Calculated properties

r²SCAN run on LaAgO2 in P63/mmc finished: CV,m at 50 K = 28.4 J/(mol K), CV,m at 100 K = 50.0 J/(mol K), CV,m at 200 K = 74.8 J/(mol K), CV,m at 298 K = 86.0 J/(mol K), CV,m at 600 K = 96.0 J/(mol K), CV,m at 1000 K = 98.4 J/(mol K)
r²SCAN run on In6GaSn5 in Immm finished: formation energy relative to the convex hull = 94 meV per atom, energy of cohesion = 2.70 eV per atom, N(EF) = 0.40 per eV per atom, γ_band = 11.3 mJ/(mol K²), crystal density = 7.00 g cm⁻³, formation energy per atom including spin-orbit coupling = 0.095 eV per atom
r²SCAN run on BaRu3O9 in P21/m finished: formation energy relative to the convex hull = 89 meV per atom, energy of cohesion = 4.92 eV per atom, N(EF) = 0.36 per eV per atom, γ_band = 10.9 mJ/(mol K²), crystal density = 5.82 g cm⁻³
r²SCAN run on BaPd4BiP2 in P4/mmm finished: formation energy relative to the convex hull = 80 meV per atom, energy of cohesion = 4.06 eV per atom, N(EF) = 0.56 per eV per atom, γ_band = 10.48 mJ/(mol K²), crystal density = 8.08 g cm⁻³, formation energy per atom including spin-orbit coupling = -0.605 eV per atom
r²SCAN run on Ti3TaRu2 in P4/mmm finished: formation energy relative to the convex hull = 28 meV per atom, energy of cohesion = 6.31 eV per atom, N(EF) = 0.68 per eV per atom, γ_band = 9.66 mJ/(mol K²), crystal density = 9.46 g cm⁻³, formation energy per atom including spin-orbit coupling = -0.550 eV per atom
r2SCAN+rVV10 run on Sb3TeSe3 in I-43m finished: formation energy relative to the convex hull = 90 meV per atom, energy of cohesion = 2.86 eV per atom, N(EF) = 0.31 per eV per atom, γ_band = 5.11 mJ/(mol K²), crystal density = 5.93 g cm⁻³, formation energy per atom including spin-orbit coupling = -0.145 eV per atom
PBEsol+DMFT run on Ti2NbRh3 in P4/mmm finished: γ = 19.326 mJ/(mol K²)
PBEsol+DMFT run on spinel CuRh2S4 in Fd-3m finished: γ = 15.491 mJ/(mol K²)